First-principles data

Crystal & Space group & Method & Remark & Alloy formation enthalpy from the C2/m parent compounds Ba₄PI₅ and Ba₄PBr₅ [meV/atom] \\
\hline
Ba₄PI₄Br & C2/m & HSE & doubtful: it includes the strain energy of another functional's geometry & 11.01 \\